{"compound": "TaWTe4", "space_group": "Pmn21", "method": "r2SCAN+rVV10", "net moment [μB per formula unit]": 0.00}